DFT results

Q: What does DFT (r2SCAN) give for NaSrBi (P4/nmm)?
A: The volume of the conventional unit cell is 203.7 Å³, the number of formula units Z is 2 and the volume per atom is 33.95 Å³.

Q: What does DFT (r2SCAN) give for O8PdRbS2 (C2/m)?
A: The conventional cell volume is 357.1 Å³ and the number of formula units Z is 2.

Task: estimate the DFT (r2SCAN) result for the beryllium aluminum tin nitride BeAl2SnN4 (Pc).
Answer: volume of the conventional unit cell 171.7 Å³, number of atoms in the cell 16 and volume per atom 10.73 Å³

Task: estimate the DFT (r2SCAN) result for the titanium gold antimonide Ti6AuSb (Pm-3).
Answer: volume of the conventional unit cell 135.9 Å³, number of formula units Z 1 and volume per atom 16.99 Å³

Q: What does PET-OMat-S (machine-learned potential) give for the tantalum molybdenum nitride TaMo2N3 (P-6m2)?
A: The cell volume is 62.62 Å³, the number of formula units Z is 1 and the volume per atom is 10.44 Å³.

Q: What does DFT (r2SCAN) give for the scandium manganese carbide Sc2Mn2C3 (C2/m)?
A: The cell volume is 164.6 Å³, the number of formula units Z is 2 and the volume per atom is 11.76 Å³.

Task: estimate the DFT (PBE) result for lithium aluminum nitride (I41/amd).
Answer: unit cell volume (Z = 8) 545.6 Å³ and volume per atom 11.37 Å³

Q: What does r2SCAN+rVV10 give for the strontium beryllium arsenide Sr2BeAs2 (P42/mcm)?
A: The unit cell volume (10 atoms) is 248.6 Å³.

Q: What does DFT (PBEsol) give for InPS4 (I-4)?
A: The unit cell volume (Z = 2) is 285.1 Å³ and the volume per atom is 23.76 Å³.

Task: estimate the PET-OMat-S (machine-learned potential) result for intermetallic LiAg (R-3m).
Answer: unit-cell volume (hexagonal axes, 6 atoms) 99.79 Å³

Q: What does MACE-MPA-0 (machine-learned potential) give for Ba2C2Br (C2/c)?
A: The unit cell volume (Z = 4) is 559.6 Å³.

Task: estimate the DFT (r2SCAN) result for CdSeTeZn (P3m1).
Answer: unit-cell volume 344.7 Å³ and number of atoms in the cell 12

Q: What does DFT (r2SCAN) give for the tungsten silver selenide W6AgSe8 (R-3)?
A: The unit cell volume (hexagonal axes) is 950.5 Å³, the number of atoms in the cell is 45 and the volume per atom is 21.12 Å³.

Task: estimate the DFT (PBEsol) result for the hafnium tantalum molybdenum germanide Hf4TaMo3Ge4 (Pm).
Answer: volume of the conventional unit cell 204.3 Å³ and number of atoms in the cell 12

Q: What does PET-OMat-S (machine-learned potential) give for the cadmium zinc telluride CdZn3Te4 (I-42m)?
A: The unit cell volume (16 atoms) is 498.1 Å³.

Task: estimate the r2SCAN+rVV10 result for the strontium calcium rhodium sulfide Sr2CaRhS6 (P21/c).
Answer: cell volume V 444.1 Å³ and number of atoms in the cell 20

Q: What does r2SCAN+rVV10 give for the ruthenium iridium oxide RuIrO5 (Cc)?
A: The conventional cell volume is 292.6 Å³ and the number of atoms in the cell is 28.

Q: What does DFT (r2SCAN) give for TaRu (P4/mmm)?
A: The unit-cell volume (Z = 1) is 31.44 Å³.

Task: estimate the MACE-MPA-0 (machine-learned potential) result for AuBSi (P63/mmc) (remark: doubtful: it relaxed to a cell whose proportions differ from the given one's by over 8%).
Answer: cell volume V 83.95 Å³ and number of atoms in the cell 6

Q: What does DFT (r2SCAN) give for the barium mercury bismuth fluoride BaHgBiF (P4/nmm)?
A: The conventional cell volume is 215.2 Å³ and the number of atoms in the cell is 8.

Q: What does revPBE give for UAs2 (P4/nmm)?
A: The conventional cell volume (Z = 2) is 129.2 Å³.

Task: estimate the PET-OMat-S (machine-learned potential) result for LaMnFeSn2 (I-4m2) (remark: not the ground state).
Answer: unit cell volume 224.2 Å³, number of atoms in the cell 10 and volume per atom 22.42 Å³

Task: estimate the BEEF-vdW result for CuO2Sb2Y2Zn (P-4m2).
Answer: volume of the unit cell 157.7 Å³ and number of atoms in the cell 8

Task: estimate the DFT (r2SCAN) result for intermetallic LaY3Ag2 (P4/mmm).
Answer: cell volume (6 atoms) 166.8 Å³

Task: estimate the r2SCAN+rVV10 result for strontium metaplumbate (C2/m).
Answer: unit cell volume (20 atoms) 325.2 Å³

Task: estimate the DFT (r2SCAN) result for BaBi2OSe4Sr (P21/m).
Answer: unit cell volume (Z = 2) 512.1 Å³

Q: What does SCAN+rVV10 give for the titanium bismuth phosphide Ti6Bi2P (P-62m)?
A: The unit-cell volume is 161.5 Å³ and the number of atoms in the cell is 9.

Task: estimate the DFT (r2SCAN) result for Ba2ClO3Sc (P4/nmm).
Answer: volume of the unit cell 262.7 Å³, number of atoms in the cell 14 and volume per atom 18.77 Å³

Task: estimate the PET-OMat-S (machine-learned potential) result for Mg2LaAg2 (I4/mmm).
Answer: cell volume V (10 atoms) 242.6 Å³

Q: What does DFT (r2SCAN) give for anti-CdI2-type dititanium monoxide?
A: The volume of the conventional unit cell is 36.51 Å³ and the number of formula units Z is 1.

Task: estimate the BLYP result for galena (lead monosulfide) (Fm-3m).
Answer: cell volume V (8 atoms) 231.1 Å³ and volume per atom 28.89 Å³

Q: What does PET-OMat-S (machine-learned potential) give for the zirconium niobium tungsten nitride ZrNb3WN5 (Imm2)?
A: The cell volume is 222.3 Å³ and the number of atoms in the cell is 20.